- Mg2Ge (CaF2 type, Fm-3m, Z = 4, powder X-ray diffraction): unit cell volume (lab-measured) 259.8 Å³
- RbCoF3 (cubic perovskite, Pm-3m, Z = 1, 298 K): unit cell volume (lab-measured) 70.86 Å³